Simulation summary

* a-(Ti0.49Ge0.39Si0.12)O2: r2SCAN+rVV10 (remark: a learned potential made the glass) mass per unit volume 3.526 g/cm3, Young's modulus 66.013 GPa, mean cationic coordination number ⟨CN⟩ 4.520, average bond length 1.801 Å, per-atom formation energy -2.607 eV atom⁻¹
* Sr2MgAu4Sn3 (P-4m2, #115): r2SCAN average Bader volume per Sr atom 20.3 Å^3, average Bader volume per Mg atom 7.5 Å^3, average Bader volume per Au atom 30.9 Å^3, average Bader volume per Sn atom 24.8 Å^3
* FeCrTe4 (P2/m, #10): r2SCAN+rVV10 elastic stiffness constant C11 37.0 GPa, elastic stiffness constant C12 26.5 GPa, elastic stiffness constant C13 30.1 GPa, elastic stiffness constant C22 87.1 GPa, elastic stiffness constant C23 24.3 GPa, elastic stiffness constant C33 75.1 GPa
* rhombohedral Pd20Te7(01-12) on orthorhombic MgB7(010): r2SCAN+rVV10 minimum interfacial distance 2.07 Å, interface dipole barrier 0.88 eV